Within Meep, on r²SCAN, C2Nb2Zr in Immm is found to have a wire-grid extinction ratio at 365 nm of 27.4 dB and a wire-grid transmittance at 365 nm of 65 %.